First-principles data

formula & symmetry & functional & energy offset between the first and second valence bands [eV] \\
\hline
C25H25BrO5 & P1, #1 & r2SCAN+rVV10 & 0.06 \\
C14H16FN5O3 & P-1, #2 & r2SCAN+rVV10 & 0.03 \\
CaS2O3·6H2O & P-1, #2 & r2SCAN+rVV10 & 0.00 \\
NaErP4O12 & P2_1/c, #14 & r2SCAN & 0.00 \\
Na3Li3HgCl8 & R-3m, #166 & r2SCAN & 0.00 \\
Na3B7O12 & P-1, #2 & r2SCAN & 0.04 \\
SO3 & Ama2, #40 & r2SCAN+rVV10 & 0.07 \\
CaH4As2O8 & P-1, #2 & r2SCAN & 0.00 \\
LiAgCaCl4 & Imma, #74 & r2SCAN & 0.03 \\
LaTaRh2Sb2 & Pmn21 & r2SCAN & 0.13 \\
Y3O3Te & R-3 & r2SCAN & 1.93 \\
Sr5H(PO4)3 & P63/m & r2SCAN & 0.38 \\